Simulation summary

Within r²SCAN, CuCoPdS4 [Imma] is found to have a PDOS(EF) of copper 3d orbitals per eV per atom of Cu of 0.053, a PDOS(EF) of palladium 4d orbitals per eV per atom of Pd of 0.020, a PDOS(EF) of cobalt 3d orbitals per eV per atom of Co of 0.013 and a PDOS(EF) of sulfur 3p orbitals per eV per atom of S of 0.046.

Within r²SCAN, Ba8Ga2Sn [C2/m] is found to have a resistivity × MFP, worst axis of 108 ×10⁻¹⁶ Ω m² and a transport spin polarization Pt of 83 %.

Within GGA-PBEsol, monoclinic MoO2 [P21/c] (wavelength: 555, thickness: 200) is found to have a smallest principal plasma frequency ħω_p of 2.00 eV, a principal plasma energy ratio ħω_p,mid/ħω_p,max of 0.98, a R at 555 nm of 22 %, a LSPR quality factor −ε′/ε″ (λ = 555 nm) of 0.00, a CIELAB L* of 56 and an a* (+ red, − green) of 17.

Sc4Co3Pd [P4/mmm] was studied in r²SCAN, where its shear modulus G equals 61.5 GPa, its E equals 154 GPa, its Poisson's ratio equals 0.25, its calculated density equals 5.92 g cm⁻³, its K equals 104 GPa and its universal anisotropic index equals 0.01.

Within r2SCAN+rVV10, Fm-3m Au(110) on Cmcm Al2TiO5(011), fit 2 is found to have a shortest interatomic distance across the interface of 2.34 Å and an interfacial dipole shift of 0.727 eV.

Within r2SCAN+rVV10, SrIn2P2 [P63/mmc] (at 600 K) is found to have an a-axis κph within one 100 nm crystallite of 2.7 W/m-K, a lattice thermal conductivity along the b axis within a single 100 nm grain of 2.7 W/m-K and a c-axis κph within one 100 nm crystallite of 1.8 W/m-K.

Cd3IrO6 [R-3] was studied in HSE, where its theoretical VBM–CBM gap equals 1.66 eV.

Rb2SiI6 [Fm-3m] was studied in r2SCAN+rVV10, where its shear modulus G equals 8 GPa and its E equals 20 GPa.

CaGa2Sb2 [P63/mmc] was studied in r2SCAN+rVV10, where its C11 equals 98.7 GPa, its C12 equals 31.4 GPa, its C13 equals 28.0 GPa, its C33 equals 84.2 GPa and its C44 equals 31.8 GPa.

Within HSE, an aluminum substitutional on silicon in sinoite (Si2N2O) is found to have a total spin moment for q = +1 of 2 Bohr magnetons, a total spin moment for q = 0 of 1 Bohr magnetons and a total spin moment for q = -1 of 0 Bohr magnetons.

F on S's site in wurtzite CdS [P63mc] (in the growth that favours it most) was studied in r2SCAN+rVV10 with HSE06 band edges, where its charge-state +1 formation energy (EF at the VB maximum) equals -0.59 eV and its charge-state -1 formation energy (EF at the VB maximum) equals 3.47 eV.

Within r²SCAN, a (10-10)-oriented Fe7Al2 surface [P-3m1] (half a plane of Fe termination above Fe2Al) is found to have an average surface stress (fxx + fyy)/2 (positive in tension) of 1.0 N/m.

Zr4C2Te [R-3m] was studied in r²SCAN, where its formation energy from the elements equals -0.84 eV atom⁻¹.

YNiPt [Imma] was studied in r²SCAN (remark: metallic, and in good metals electrons carry most of the heat), where its electronic thermal conductivity at 300 K from the Wiedemann–Franz law (PBEsol) equals 30 W/m-K, its K/G equals 2.33, its speed of sound (longitudinal) equals 4.66 km/s, its transverse elastic wave velocity vt equals 2.43 km/s, its mean sound speed equals 2.72 km/s, its Debye temperature equals 316 K and its minimum lattice thermal conductivity equals 0.81 W/m-K.

V2RhPt8 [C2/m] was studied in r²SCAN, where its on-site magnetic moment m_V equals 1.11 Bohr magnetons and its on-site magnetic moment m_Rh equals -0.25 Bohr magnetons.

AuGaS2 [Pc] was studied in r²SCAN, where its average volume per atom equals 22.2 Å³ per atom.